Tl3Cu2MnBr9 (#164)
functional: r2SCAN+U+rVV10
average volume per atom: 26.9 Å³/atom

V3Mo4 (#139), (110) in-plane biaxial strain of +1.5%
functional: DFT (r2SCAN)
average volume per atom: 14.7 Å³/atom